Simulation summary

Crystal & Symmetry & System & Method & Remark & Result & observed \\
\hline
CsNO3 & P31 & - & AM05 & - & a-axis length 11.115 angstrom; lattice parameter c 7.855 angstrom & a = 10.95, c = 7.716 Å (II (trigonal), 298 K) \\
lithium cobalt fluorosulfate & #2 & at 600 K & r²SCAN+U & - & a-axis lattice thermal conductivity of a single 100 nm grain 1.6 W m-1 K-1; b-axis κ$_{ph}$ within one 100 nm crystallite 1.8 W m-1 K-1; κ$_L$ ∥ c (within one 100 nm grain) 1.5 W m-1 K-1 & - \\
CFeMn$_2$Zn & #123 & - & DFT (r2SCAN) & - & B$_0$ 134 GPa & - \\
FePdV$_2$ & #123 & - & DFT (r2SCAN) & - & hyperbolic spectral bandwidth Δ(ħω) 0.00 eV; mean interband ε″ (800–2500 nm) 60 & - \\
MoRhIr4 & Cmmm & 193Ir Mössbauer spectrum & DFT (r2SCAN) & - & ⟨δ⟩ relative to Ir metal 0.41 mm/s & - \\
Fe$_2$MoO$_9$Sr$_3$ & #12 & - & DFT (r2SCAN) & - & crystallographic density D$_x$ 5.59 g/cm3; decomposition energy (negative if stable) 9 meV per atom; crystal binding energy relative to isolated atoms 5.58 eV per atom & - \\
CaMnPZn & #129 & - & r²SCAN+SOC & - & magnetic anisotropy ΔE 0.10 meV per magnetic atom & - \\
Cl$_6$Cs$_4$Sr & #167 & - & r²SCAN+rVV10 shifted to the HSE06 gap & - & E$_{onset}$ (direct absorption, α = 1/μm) 6.41 eV; calculated absorption edge offset above E$_g$ 0.03 eV; E$_{onset}$ (direct absorption, α = 10/μm) 7.24 eV; direct optical absorption coefficient α at λ = 589 nm 0.00 per μm; theoretical maximum power conversion efficiency of a 0.5 μm thick solar cell from direct absorption 0.0 % & - \\
SrSc4S6 & Cmcm & - & DFT (r2SCAN) & - & 4d-projected local density of states at the Fermi level per eV per strontium atom 0.075; 3d-projected local density of states at the Fermi level per eV per scandium atom 0.91; 3p-projected local density of states at the Fermi level per eV per sulfur atom 0.063 & - \\
Ca$_2$NiPd$_3$Sn$_4$ & #115 & - & DFT (r2SCAN) & - & Bader volume averaged over Ca sites 15.1 Å3; Bader volume averaged over Ni sites 17.9 Å3; Bader volume averaged over Pd sites 24.4 Å3; Bader volume averaged over Sn sites 24.1 Å3 & - \\
wurtz-stannite Cu$_2$HgS$_4$Si & - & hole transport & r²SCAN+SOC & The undoped crystal's own electrons and holes change the coefficient by 10 μV/K or more up to 10¹⁸ per cm³ at 600 K and up to 10¹⁹ at 900 K, and the second set's often at heavier doping and lower temperature too. Those values, of which some even have their sign reversed, hang on the gap, and on giving electrons and holes the same relaxation time. r2SCAN usually makes a gap too narrow. HSE06 gives these bands a gap of 1.64 eV & 300 K Seebeck coefficient when doped to 1e+18 carriers per cubic centimeter 554 μV/K; 300 K Seebeck coefficient when doped to 1e+19 carriers per cubic centimeter 359 μV/K; 300 K Seebeck coefficient when doped to 1e+20 carriers per cubic centimeter 188 μV/K; 300 K Seebeck coefficient when doped to 1e+21 carriers per cubic centimeter 81 μV/K & - \\
Ga$_3$La$_3$Pt & #44 & - & DFT (r2SCAN) & - & g(E$_F$) 0.96 per eV per atom & - \\